Computed values

r²SCAN run on Ca₂TeO₅ (C2/c), at 600 kelvin finished: lattice thermal conductivity = 2.5 W/(m K), isotopically pure lattice thermal conductivity = 2.5 W/(m K), lattice thermal conductivity in 100 nm grains = 2.2 W/(m K), lattice thermal diffusivity = 0.83 mm²/s, isochoric heat capacity = 3.00 MJ/(m³ K), heat capacity weighted anharmonic linewidth percent of frequency = 5.0
r2SCAN shifted to the HSE06 gap run on manganese(II) hexacyanoferrate(II) (P3̄1m) finished: refractive index at 589 nm (across c) = 1.92, refractive index at 589 nm (along c) = 2.10
r2SCAN+U run on Na2Ni(SO4)2·4H2O (P21/c) finished: elastic constant (C46) = -3.6 GPa
r2SCAN+rVV10 run on Bi₃In₂Ca (C2/c) finished: reflectance (450 nm) = 70 %, reflectance (550 nm) = 73 %, reflectance (633 nm) = 75 %, reflectance (650 nm) = 75 %
r2SCAN+U+rVV10 run on NiSr₂Br₆ (P2₁/c) finished: Neel temperature = 3.3 K, mean field temperature = 4.6 K, Curie Weiss temperature = -4.4 K, magnon bandwidth = 1.2 meV, fastest magnon speed = 0.95 km/s, slowest magnon speed = 0.42 km/s
r²SCAN run on Ni₆Ca₂P₃ (P6̄2m) finished: states at the Fermi level per eV per atom of its element (Ca 3d) = 0.21, states at the Fermi level per eV per atom of its element (Ni 3d) = 0.45, states at the Fermi level per eV per atom of its element (P 3p) = 0.23
r²SCAN run on Ga₃AuPt₂Mg₃ (P6̄2m) finished: plasma frequency = 5.35 eV, rms Fermi velocity = 7.80 ×10⁵ m/s, resistivity times mean free path = 14.8 ×10⁻¹⁶ Ω m², lowest plasma frequency = 5.00 eV, highest plasma frequency = 5.52 eV, resistivity times mean free path along best axis = 14.6 ×10⁻¹⁶ Ω m²
r2SCAN with HSE06 band edges run on Ti2AlC on α-Ga2O3(0001) (remark: this method failed its lab check) finished: electron barrier = -0.07 eV, hole barrier = 4.70 eV
r²SCAN run on Hf₄CN (0001) surface (P3̄m1) finished: surface energy = 1.96 J/m²
r²SCAN run on GaCu₂Ni₉ (P4/mmm) finished: permittivity at 633 nm (ε1) = -10, permittivity at 633 nm (ε2) = 18
HSE06 with spin–orbit coupling run on CuYS₂ (Pnma), free carriers (electrons) finished: Seebeck coefficient at 900 K (doping 1e+18 per cm³) = -727 μV/K, Seebeck coefficient at 900 K (doping 1e+19 per cm³) = -529 μV/K, Seebeck coefficient at 900 K (doping 1e+20 per cm³) = -331 μV/K, Seebeck coefficient at 900 K (doping 1e+21 per cm³) = -147 μV/K
HSE06 with spin–orbit coupling run on Hg0.375Zn0.0625Cd0.5625Te/CdTe on CdTe(001) finished: electron barrier from the first layer into the second = 0.442 eV, hole barrier from the first layer into the second = 0.206 eV, computed first layer's gap = 0.619 eV, computed second layer's gap = 1.27 eV